Simulation summary

| Crystal | Space group | System | Method | Remark | Result |
|---|---|---|---|---|---|
| KErS2 (potassium erbium sulfide) | R-3m, rhombohedral | hole carriers | r2SCAN + spin-orbit coupling | - | highest power factor over relaxation time (300 K) 8.0 ×10¹⁰ W/(m K² s); highest power factor over relaxation time (600 K) 20 ×10¹⁰ W/(m K² s); highest power factor over relaxation time (900 K) 38 ×10¹⁰ W/(m K² s) |
| Ba2OSe | P4/nmm, tetragonal | hole carriers | HSE06 + spin-orbit coupling | - | highest power factor over relaxation time (300 K) 14 ×10¹⁰ W/(m K² s); highest power factor over relaxation time (600 K) 35 ×10¹⁰ W/(m K² s); highest power factor over relaxation time (900 K) 52 ×10¹⁰ W/(m K² s) |
| BaSbO2Cl | Cmcm, orthorhombic | conduction electrons | HSE06 + spin-orbit coupling | - | highest power factor over relaxation time (300 K) 9.6 ×10¹⁰ W/(m K² s); highest power factor over relaxation time (600 K) 20 ×10¹⁰ W/(m K² s); highest power factor over relaxation time (900 K) 28 ×10¹⁰ W/(m K² s) |
| Ca4SiN4 | P21/c, monoclinic | conduction electrons | HSE06 + spin-orbit coupling | - | highest power factor over relaxation time (300 K) 2.8 ×10¹⁰ W/(m K² s); highest power factor over relaxation time (600 K) 7.4 ×10¹⁰ W/(m K² s); highest power factor over relaxation time (900 K) 12 ×10¹⁰ W/(m K² s) |
| CaMgP2O7 | P-1, triclinic | hole carriers | HSE06 + spin-orbit coupling | The holes are so heavy that they may hop rather than move in bands, which the calculation assumes | highest power factor over relaxation time (300 K) 7.0 ×10¹⁰ W/(m K² s); highest power factor over relaxation time (600 K) 5.2 ×10¹⁰ W/(m K² s); highest power factor over relaxation time (900 K) 4.4 ×10¹⁰ W/(m K² s) |
| CuInTiS4 (copper indium titanium sulfide) | Imma, orthorhombic | conduction electrons | HSE06 + spin-orbit coupling | - | highest power factor over relaxation time (300 K) 4.6 ×10¹⁰ W/(m K² s); highest power factor over relaxation time (600 K) 13 ×10¹⁰ W/(m K² s); highest power factor over relaxation time (900 K) 22 ×10¹⁰ W/(m K² s) |
| BiNbO4 (bismuth niobium oxide) | I41/a, tetragonal | hole carriers | r2SCAN + spin-orbit coupling | - | highest power factor over relaxation time (300 K) 19 ×10¹⁰ W/(m K² s); highest power factor over relaxation time (600 K) 39 ×10¹⁰ W/(m K² s); highest power factor over relaxation time (900 K) 57 ×10¹⁰ W/(m K² s) |
| Ba2CaSi4B2O14 | I-42m, tetragonal | hole carriers | r2SCAN + spin-orbit coupling | The holes are so heavy that they may hop rather than move in bands, which the calculation assumes | highest power factor over relaxation time (300 K) 1.2 ×10¹⁰ W/(m K² s); highest power factor over relaxation time (600 K) 2.6 ×10¹⁰ W/(m K² s); highest power factor over relaxation time (900 K) 2.7 ×10¹⁰ W/(m K² s) |
| β-As2Te3 | - | hole carriers | r2SCAN + spin-orbit coupling | The undoped crystal's own electrons and holes change the coefficient by 10 μV/K or more up to 10¹⁸ per cm³ at 300 K, up to 10¹⁹ at 600 K and up to 10²⁰ at 900 K, and the second set's often at heavier doping and lower temperature too. Those values, of which some even have their sign reversed, hang on the gap, and on giving electrons and holes the same relaxation time. r2SCAN usually makes a gap too narrow. HSE06 gives these bands a gap of 0.38 eV | highest power factor over relaxation time (with a coefficient of at least 100 microvolt per K, 300 K) 14 ×10¹⁰ W/(m K² s) |
| double perovskite LiBa2ReO6 | - | conduction electrons | r2SCAN + spin-orbit coupling | - | highest power factor over relaxation time (300 K) 13 ×10¹⁰ W/(m K² s); highest power factor over relaxation time (600 K) 30 ×10¹⁰ W/(m K² s); highest power factor over relaxation time (900 K) 37 ×10¹⁰ W/(m K² s) |
| ordered Mg0.2Cd0.8O | I-4, tetragonal | hole carriers | HSE06 + spin-orbit coupling | - | highest power factor over relaxation time (300 K) 20 ×10¹⁰ W/(m K² s); highest power factor over relaxation time (600 K) 43 ×10¹⁰ W/(m K² s); highest power factor over relaxation time (900 K) 54 ×10¹⁰ W/(m K² s) |
| ordered GeSe0.25S0.75 | Pm, monoclinic | conduction electrons | HSE06 + spin-orbit coupling | - | highest power factor over relaxation time (300 K) 6.9 ×10¹⁰ W/(m K² s); highest power factor over relaxation time (600 K) 22 ×10¹⁰ W/(m K² s); highest power factor over relaxation time (900 K) 46 ×10¹⁰ W/(m K² s) |
| PtIn6Si2O9 | Fm-3m, cubic | conduction electrons | r2SCAN + spin-orbit coupling | - | highest power factor over relaxation time (300 K) 8.0 ×10¹⁰ W/(m K² s); highest power factor over relaxation time (600 K) 22 ×10¹⁰ W/(m K² s); highest power factor over relaxation time (900 K) 37 ×10¹⁰ W/(m K² s) |
| GeSb4S7 | P21/m, monoclinic | hole carriers | r2SCAN + spin-orbit coupling | The undoped crystal's own electrons and holes change the coefficient by 10 μV/K or more up to 10¹⁸ per cm³ at 900 K, and the second set's often at heavier doping and lower temperature too. Those values hang on the gap, and on giving electrons and holes the same relaxation time. r2SCAN usually makes a gap too narrow. HSE06 gives these bands a gap of 1.58 eV | highest power factor over relaxation time (300 K) 5.3 ×10¹⁰ W/(m K² s); highest power factor over relaxation time (600 K) 12 ×10¹⁰ W/(m K² s); highest power factor over relaxation time (900 K) 19 ×10¹⁰ W/(m K² s) |
| CsSi(P2O7)F | P21, monoclinic | conduction electrons | r2SCAN + spin-orbit coupling | - | highest power factor over relaxation time (300 K) 3.0 ×10¹⁰ W/(m K² s); highest power factor over relaxation time (600 K) 8.1 ×10¹⁰ W/(m K² s); highest power factor over relaxation time (900 K) 14 ×10¹⁰ W/(m K² s) |
| C4H5LiO2 | C2/c, monoclinic | hole carriers | HSE06 + spin-orbit coupling | - | highest power factor over relaxation time (300 K) 6.8 ×10¹⁰ W/(m K² s) |